Task: estimate the r2SCAN meta-GGA result for L21 MnPd2Sb.
Answer: unit cell volume (Z = 4) 267.0 Å³

Q: What does PET-OMAD-S+D3(BJ) (machine-learned potential) give for BeHg2Te3 in Cmc21?
A: The cell volume V (24 atoms) is 683.3 Å³.

Q: What does PBEsol+SOC give for rock salt TeY in Fm-3m, No. 225?
A: The unit cell volume (Z = 4) is 224.7 Å³ and the volume per atom is 28.09 Å³.

Q: What does r2SCAN meta-GGA give for FePd3 in I4/mmm, No. 139?
A: The unit-cell volume (Z = 2) is 115.1 Å³.